{"formula": "RbIO3", "sg": "R3m, No. 160", "xc": "LDA", "unit-cell volume (hexagonal axes, 15 atoms) [Å³]": 246.5}